Computed values

Li$_{2}$CaSi (space group Pmmn, #59) was studied in r²SCAN, where its ΔE$_{f}$ equals -0.4 eV atom⁻¹.